beta-NiGa, (221) surface plane, ISPIN = 1
functional: r²SCAN
E_vac − EF: 4.71 eV